First-principles data

- Sr₆Rh₅O₁₅ (213̄1) surface (No. 155), outermost layer O (out of RhO₂), subsurface Sr (out of SrO), a half layer of O, Rh, SrO, RhO, 2 O and RhO₂ and, on the other side, outermost layer Sr, subsurface SrO, a half layer of O, O, Rh, O (out of SrO), O, RhO (out of RhO₂) and SrO: r²SCAN avg. surface energy γs 1.12 J m⁻², mean surface stress (fxx + fyy)/2 (tension positive) 1.1 N/m
- ScVO4 (Cmcm), F on O's site, site 8f at 0 0.24 0.04: r2SCAN with HSE06 band edges (remark: further charges may be stable) 0–0 transition energy for hole capture starting from charge state 0 3.35 eV, reorganisation energy λ for hole capture by a centre of charge 0 1.14 eV, avg. phonon energy (h⁺ capture at q = 0) 84 meV, lower limit on the Huang–Rhys factor for hole capture by a center of charge 0 13.6, classical energy barrier for hole capture by multiphonon emission at charge 0 1.06 eV, luminescence peak if a centre of charge 0 captures a hole radiatively 2.21 eV
- PbZn5S4Te2 (Cm): GGA-PBEsol E_form -0.53 eV per atom
- Cu(C₄H₄N₂)(SCN) (No. 4): r2SCAN+rVV10 and r2SCAN αh 2.30, hole polaron stabilization energy 48 meV, m* (hole polaron) 4.0 m0, averaged LO-phonon energy ELO 19 meV
- CrMn6P4 (P-6m2): r²SCAN magnetic polarization J 1.56 T, spin polarisation at the Fermi level -12 %
- LuPdAs (P-62m): r²SCAN G 51.7 GPa, Young's modulus 136 GPa, transverse contraction ratio 0.31, D_calc 10.7 g/cm3, bulk modulus 119 GPa, A^U 0.14
- BaSrCu₄Te₄ (No. 11), H interstitial: r2SCAN, against HSE06's band edges defect donor level below the conduction band edge 1.26 eV, acceptor ionisation energy (EA − EV) 0.35 eV, depth of the defect's deepest level from the nearer band edge 0.35 eV
- Hg₅MgSe₅Te (No. 25): HSE calculated band-gap energy 0.26 eV
- NiTiO₃ (No. 1): r2SCAN+U Ni 3d PDOS per atom integrated over occupied states 8.2, centre of gravity of the occupied Ni 3d states with respect to the top of the valence band -3.17 eV, Ti 3d PDOS per atom integrated over occupied states 1.9, centre of gravity of the occupied Ti 3d states with respect to the top of the valence band -4.14 eV, O 2p PDOS per atom integrated over occupied states 5.0, centre of gravity of the occupied O 2p states with respect to the top of the valence band -3.57 eV
- Pt₂CuIn (001) surface (No. 123), outermost layer a half layer of CuIn, subsurface 2 Pt: r²SCAN mean in-plane tensile surface stress 1.4 N/m
- Pm-3m PrHg(111) on P63/mmc Ho(0001): r2SCAN+rVV10 work of separation per unit area 2.09 J m⁻², shortest nearest-neighbor distance across the interface 2.87 angstrom, work function difference (PrHg minus Ho) 0.32 eV
- Ba₂Al₂O₅ (No. 123), 20 GPa: vdW-DF2 average volume per atom 12.6 Å^3/atom
- CaFeO₃ (No. 2): r2SCAN+U hole effective mass at 6° from [111̄] 2.7 m0, hole effective mass at 18° from [11̄1̄] 7.7 m0, hole effective mass at 8° from [101] 29 m0
- Lu on 6H-SiC(000-1): r2SCAN with HSE06 band edges (remark: this method failed its lab check) φBn 1.14 eV, φBp 1.77 eV
- HfSnS₃ (No. 62): r2SCAN+rVV10 electric field gradient Vzz at Hf -2.88 ×10²¹ V/m², ηQ(Hf) 0.35, Hf quadrupolar coupling constant CQ (absolute value) 234 MHz, frequency of the uppermost Hf NQR line 49.6 MHz, electric field gradient Vzz at Sn -12.5 ×10²¹ V/m², ηQ(Sn) 0.65
- Ca₂LaMg₂In₂ (No. 166): r²SCAN interband part of Im ε(ω) at a photon energy of 3 eV 10, interband part of Im ε(ω) at a photon energy of 5 eV 4.4
- bixbyite In₂O₃, pair made of a substitutional N impurity at the O site and the H interstitial: HSE (remark: N_O–H_i(+4) may not be converged) trap level Et − Ev (4+/3+) 0.94 eV, trap depth Ec − Et (4+/3+) 1.66 eV
- K₂Tl₂CdF₆ (No. 12): r²SCAN b-axis electron effective mass 0.64 m0, electron mass 2° off the a-axis 0.65 m0, effective electron mass at 2° to the ab-plane normal 0.80 m0
- C₂₆H₁₈Cl₆N₂O₂ (No. 2): r2SCAN+rVV10 shifted to the HSE06 gap refractive index extrapolated to infinite wavelength 1.92, high-frequency dielectric constant 3.67, real part of the complex refractive index at 589 nm 2.11, optical birefringence (λ → ∞) 0.650, Δn(589 nm) 1.042, direct-transition absorption onset at α = 1 × 10⁴ cm⁻¹ 2.77 eV
- CsCa(N₃)₃·H₂O (No. 2), electrons as charge carriers: HSE06 with spin–orbit coupling Seebeck coefficient S at T = 300 K and doping concentration 1e+18 cm⁻³ -643 uV/K, Seebeck coefficient S at T = 300 K and doping concentration 1e+19 cm⁻³ -444 uV/K, Seebeck coefficient S at T = 300 K and doping concentration 1e+20 cm⁻³ -246 uV/K, Seebeck coefficient S at T = 300 K and doping concentration 1e+21 cm⁻³ -56 uV/K
- Co13Ni2 (P-1): r²SCAN G 86.7 GPa, Young's modulus 228 GPa, transverse contraction ratio 0.32, D_calc 8.93 g/cm3, bulk modulus 205 GPa, A^U 3.5
- Mg₂InTaO₆ (No. 146), electrons as charge carriers: r2SCAN with spin–orbit coupling peak relaxation-time-normalized power factor at 300 K 13 ×10¹⁰ W/(m K² s), peak relaxation-time-normalized power factor at 600 K 29 ×10¹⁰ W/(m K² s), peak relaxation-time-normalized power factor at 900 K 37 ×10¹⁰ W/(m K² s)
- GaSiSe (No. 166): r2SCAN+rVV10 C11 125 GPa, C12 34.0 GPa, C13 12.9 GPa, C33 45.6 GPa, C44 13.3 GPa, C14 -1.0 GPa
- C₅FeO₅ (No. 15), 1 GPa: HSE06+D3 conduction-band effective mass 3.64 m0
- orthorhombic MgSiN2 (Pna21), Re substituting for Mg, 25% Re: r2SCAN0 calculated HOMO-LUMO energy gap ΔEHL 2.323 eV, total spin magnetic moment of the cell 1 μB
- CuWO₄ (No. 2), T = 600 K: r²SCAN phonon thermal conductivity 2.7 W/m·K, lattice thermal conductivity without isotope scattering 2.7 W/m·K, lattice thermal conductivity κL for 100 nm grains 2.2 W/m·K, thermal diffusivity of the lattice 1.0 mm²/s, isochoric heat capacity per unit volume 2.66 MJ/(m³ K), heat-capacity-weighted relative anharmonic linewidth (% of phonon frequency) 4.7
- LaPd6Sb3 (P1): r²SCAN La 5d PDOS per atom integrated over occupied states 2.0, occupied La 5d band center relative to the Fermi level -3.06 eV, La 4f PDOS per atom integrated over occupied states 0.2, occupied La 4f band center relative to the Fermi level -2.38 eV, Pd 4d PDOS per atom integrated over occupied states 9.4, occupied Pd 4d band center relative to the Fermi level -3.15 eV
- Sr₂Ca₆Mg (No. 187): r²SCAN electric field gradient Vzz at Mg -0.73 ×10²¹ V/m², ηQ(Mg) 0.00, Mg quadrupolar coupling constant CQ (absolute value) 3.50 MHz, frequency of the uppermost Mg NQR line 1.05 MHz
- Gd4VO4Se4 (C2/m), 155Gd Mössbauer spectrum: r²SCAN mean isomer shift δ with respect to a source in SmPd₃ 0.54 mm/s
- Ba₂AgGa (No. 160): HSE (remark: doubtful) ⟨vF⟩ 3.744 10⁵ m/s
- MgCu₄Al₃ (No. 123): r²SCAN ratio of absorption cross-section to particle volume for a small sphere suspended in water at wavelengths of 400 to 700 nm 8.7 μm²/μm³, ratio of absorption cross-section to particle volume for a small sphere suspended in water at wavelengths of 700 to 1350 nm 3.9 μm²/μm³
- MoC (No. 216): r²SCAN G 41 GPa, Young's modulus 115 GPa